First-principles data

According to DFT-r2SCAN, cubic Lu3Sb5O12 (I-43m) has a heat of formation of -2.38 eV per atom.